Simulation summary

Bi2Te2.667Se0.333 (space group #166), randomly substituted solid solution | HSE06 | theoretical E_g bowing factor: 0.57 eV
CdxMg1−xGeAs2 (x = 0.5) (space group #122), randomly substituted solid solution | HSE06 | theoretical E_g bowing factor: 0.05 eV